AcAg(SeO3)2 (R-3) by r2SCAN => E_hull 77 meV/atom, cohesive energy (E_coh) 4.40 eV/atom, crystallographic density D_x 5.92 g/cm3, ΔE_f with SOC -1.544 eV/atom
ScPuF6 (Fm-3m) by r2SCAN => E_hull 98 meV/atom, cohesive energy (E_coh) 5.69 eV/atom, crystallographic density D_x 4.17 g/cm3, ΔE_f with SOC -4.107 eV/atom
RbTl2VSe4 (I-42m) by r2SCAN+rVV10 => E_hull 6 meV/atom, cohesive energy (E_coh) 3.50 eV/atom, crystallographic density D_x 5.93 g/cm3, ΔE_f with SOC -0.808 eV/atom
Mg3Ta6O11 (P-3m1) by r2SCAN => E_hull 6 meV/atom, cohesive energy (E_coh) 6.89 eV/atom, crystallographic density D_x 9.38 g/cm3, ΔE_f with SOC -2.675 eV/atom
Na4SnO4 (sodium orthostannate) (Cmcm) by r2SCAN => E_hull 50 meV/atom, cohesive energy (E_coh) 3.79 eV/atom, crystallographic density D_x 3.41 g/cm3, ΔE_f with SOC -1.684 eV/atom
Cs2LiMn(CN)6 (Fm-3m) by r2SCAN => E_hull 164 meV/atom, cohesive energy (E_coh) 5.25 eV/atom, crystallographic density D_x 2.68 g/cm3
KAg3O2 (Ibam) by r2SCAN => E_hull 16 meV/atom, cohesive energy (E_coh) 3.03 eV/atom, crystallographic density D_x 6.03 g/cm3
Cs3La3PuO8 (R-3m) by r2SCAN => E_hull 19 meV/atom, cohesive energy (E_coh) 5.59 eV/atom, crystallographic density D_x 5.97 g/cm3, ΔE_f with SOC -2.944 eV/atom
HgHfS2 (R3m) by r2SCAN+rVV10 => E_hull 47 meV/atom, cohesive energy (E_coh) 4.70 eV/atom, crystallographic density D_x 7.45 g/cm3, ΔE_f with SOC -1.286 eV/atom
BaIrSbO6 (P312) by r2SCAN => E_hull 39 meV/atom, cohesive energy (E_coh) 4.91 eV/atom, crystallographic density D_x 6.47 g/cm3, ΔE_f with SOC -1.715 eV/atom
PbNi(SO4)2 (C2/m) by r2SCAN+U => E_hull 7 meV/atom, crystallographic density D_x 4.86 g/cm3, ΔE_f with SOC -1.564 eV/atom
potassium Kurrol's salt (KPO3) (P2_1/c) by r2SCAN => E_hull 0.0 meV/atom, cohesive energy (E_coh) 5.00 eV/atom, crystallographic density D_x 2.42 g/cm3; vs experimental value: KPO3 (phase not stated): density = 2.39 g/cm³
MgTiV(PO4)3 (Cc) by r2SCAN+U => E_hull 9 meV/atom, crystallographic density D_x 3.13 g/cm3
Rb2IrF6 (P-3m1) by r2SCAN => E_hull 0.0 meV/atom, cohesive energy (E_coh) 3.98 eV/atom, crystallographic density D_x 5.42 g/cm3, ΔE_f with SOC -2.461 eV/atom, cohesive energy with SOC 3.92 eV/atom
K3Pr2HoS6 (C2/m) by r2SCAN+rVV10 (remark: 4f levels left out) => E_hull 6 meV/atom, crystallographic density D_x 3.88 g/cm3
Ag10Ge4O13 (P-1) by r2SCAN => E_hull 22 meV/atom, cohesive energy (E_coh) 3.88 eV/atom, crystallographic density D_x 6.75 g/cm3
Rb2CuVI6 (C2) by r2SCAN+U+rVV10 => E_hull 52 meV/atom, crystallographic density D_x 4.79 g/cm3, ΔE_f with SOC -0.908 eV/atom
TlMgNpCl6 (P-31c) by r2SCAN+U => E_hull 55 meV/atom, crystallographic density D_x 3.97 g/cm3
RbCuS (Pnma) by r2SCAN+rVV10 => E_hull 29 meV/atom, cohesive energy (E_coh) 3.51 eV/atom, crystallographic density D_x 3.15 g/cm3
C11H8BrNO3 (P-1) by r2SCAN+rVV10 => E_hull 356 meV/atom, cohesive energy (E_coh) 5.08 eV/atom, crystallographic density D_x 1.84 g/cm3
BaBi2Mo4O16 (C2/c) by r2SCAN => E_hull 0.0 meV/atom, cohesive energy (E_coh) 5.38 eV/atom, crystallographic density D_x 5.93 g/cm3, ΔE_f with SOC -2.094 eV/atom
KCu2VS4 (Ama2) by r2SCAN => E_hull 0.0 meV/atom, cohesive energy (E_coh) 4.11 eV/atom, crystallographic density D_x 3.24 g/cm3
Cs2KBP2 (C2/m) by r2SCAN+rVV10 => E_hull 14 meV/atom, cohesive energy (E_coh) 3.21 eV/atom, crystallographic density D_x 3.02 g/cm3
EuNpO3 (Pnma) by r2SCAN+U => E_hull 22 meV/atom, crystallographic density D_x 9.27 g/cm3
TaICl3 (Immm) by r2SCAN+rVV10 => E_hull 17 meV/atom, cohesive energy (E_coh) 4.10 eV/atom, crystallographic density D_x 4.92 g/cm3, ΔE_f with SOC -1.350 eV/atom
Ba2TeSe (P4/mmm) by r2SCAN+rVV10 => E_hull 38 meV/atom, cohesive energy (E_coh) 4.63 eV/atom, crystallographic density D_x 5.02 g/cm3, ΔE_f with SOC -2.213 eV/atom
Cs4YAc3O8 (R-3m) by r2SCAN => E_hull 27 meV/atom, cohesive energy (E_coh) 5.26 eV/atom, crystallographic density D_x 6.82 g/cm3, ΔE_f with SOC -2.747 eV/atom
FeTi4(PO4)6 (P-1) by r2SCAN+U => E_hull 0.0 meV/atom, crystallographic density D_x 3.08 g/cm3
Li4Ge9O20 (C2) by r2SCAN => E_hull 32 meV/atom, cohesive energy (E_coh) 4.87 eV/atom, crystallographic density D_x 4.50 g/cm3
RbBiSnBr6 (P312) by r2SCAN+rVV10 => E_hull 44 meV/atom, cohesive energy (E_coh) 2.82 eV/atom, crystallographic density D_x 4.23 g/cm3, ΔE_f with SOC -1.021 eV/atom
Ce3Au3Sb4 (I-43d) by r2SCAN+rVV10 => E_hull 0.0 meV/atom, cohesive energy (E_coh) 4.55 eV/atom, crystallographic density D_x 9.71 g/cm3, ΔE_f with SOC -0.991 eV/atom
Ba4Sr2La2Co4O15 (Cc) by r2SCAN+U => E_hull 0.0 meV/atom, crystallographic density D_x 5.93 g/cm3